DFT results

DFT-r2SCAN predicts that AuSc₂Ge₂ (P4/mbm, #127) (remark: metallic, and in good metals electrons carry most of the heat) has a bulk/shear modulus ratio of 1.95, a longitudinal acoustic velocity of 4.81 km/s, a transverse acoustic velocity of 2.66 km/s, a vm of 2.96 km/s, a Debye temp. of 333 K and a glass limit of κ_lat of 0.81 W/(m·K). DFT-r2SCAN predicts that ordered SrMg₀.₂₅Zn₀.₇₅ (P4/mmm, #123) (remark: metallic, and in good metals electrons carry most of the heat) has a bulk/shear modulus ratio of 1.52, a longitudinal acoustic velocity of 3.51 km/s, a transverse acoustic velocity of 2.08 km/s, a vm of 2.30 km/s, a Debye temp. of 218 K and a glass limit of κ_lat of 0.43 W/(m·K). r²SCAN+rVV10 predicts that C7H8AuBrN2 (P-1) has a bulk/shear modulus ratio of 1.88, a longitudinal acoustic velocity of 2.61 km/s, a transverse acoustic velocity of 1.45 km/s, a vm of 1.62 km/s, a Debye temp. of 216 K and a glass limit of κ_lat of 0.62 W/(m·K). DFT-r2SCAN predicts that Ti2FeNiPt2Al2 (P-4m2) (remark: metallic, and in good metals electrons carry most of the heat) has a bulk/shear modulus ratio of 2.97, a longitudinal acoustic velocity of 5.27 km/s, a transverse acoustic velocity of 2.54 km/s, a vm of 2.86 km/s, a Debye temp. of 353 K and a glass limit of κ_lat of 0.99 W/(m·K). DFT-r2SCAN gives AlY₄SeS₂ (P2/m, #10) (remark: metallic, and in good metals electrons carry most of the heat) a bulk/shear modulus ratio of 1.64, a longitudinal acoustic velocity of 5.44 km/s, a transverse acoustic velocity of 3.16 km/s, a vm of 3.50 km/s, a Debye temp. of 365 K and a glass limit of κ_lat of 0.80 W/(m·K). DFT-r2SCAN predicts that Mg3P2 (P-3m1) has a bulk/shear modulus ratio of 2.17, a longitudinal acoustic velocity of 6.79 km/s, a transverse acoustic velocity of 3.63 km/s, a vm of 4.05 km/s, a Debye temp. of 449 K and a glass limit of κ_lat of 1.1 W/(m·K). DFT-r2SCAN gives pyrite-type SiAs2 (Pa-3) (remark: metallic, and in good metals electrons carry most of the heat) a bulk/shear modulus ratio of 1.60, a longitudinal acoustic velocity of 5.56 km/s, a transverse acoustic velocity of 3.25 km/s, a vm of 3.60 km/s, a Debye temp. of 406 K and a glass limit of κ_lat of 0.96 W/(m·K). DFT-r2SCAN predicts that Fe₄B₃ (C2/c, #15) (remark: metallic, and in good metals electrons carry most of the heat) has a bulk/shear modulus ratio of 1.45, a longitudinal acoustic velocity of 7.58 km/s, a transverse acoustic velocity of 4.55 km/s, a vm of 5.03 km/s, a Debye temp. of 730 K and a glass limit of κ_lat of 2.2 W/(m·K).